At the HSE06 level, a nearest-neighbor Ge_{Si}–C_{Si} pair in 4H-SiC (P63mc) (remark: shallow levels aren't counted) shows a charge state with the lowest formation energy at every EF in the gap of 0 e.